DFT results

We ran DFT-r2SCAN on tetragonal CaRh4In6 intermetallic in I-42m and found that its energy above the convex hull is 95 meV atom⁻¹, its energy of cohesion is 3.93 eV/atom, its density of states at the Fermi level is 0.55 per eV per atom, its band-structure Sommerfeld coefficient γ_band is 14.3 mJ/(mol K²) and its ρ_calc is 8.01 g/cm^3.

When orthorhombic strontium palladium silicide SrPd2Si2 in Fddd is calculated with DFT-r2SCAN, the energy above the convex hull is 74 meV atom⁻¹, the energy of cohesion is 4.55 eV/atom, the density of states at the Fermi level is 0.50 per eV per atom, the band-structure Sommerfeld coefficient γ_band is 5.90 mJ/(mol K²) and the ρ_calc is 5.98 g/cm^3.

When tetragonal TaW3Mo2 intermetallic in P4/mmm is calculated with PBEsol+DMFT, the Sommerfeld coefficient γ is 6.588 mJ/(mol K²).

When Sc4HfSb5 in Immm is calculated with r2SCAN+rVV10, the energy above the convex hull is 19 meV atom⁻¹, the energy of cohesion is 4.77 eV/atom, the density of states at the Fermi level is 0.25 per eV per atom, the band-structure Sommerfeld coefficient γ_band is 5.8 mJ/(mol K²), the ρ_calc is 6.47 g/cm^3 and the formation energy with SOC is -1.017 eV/atom.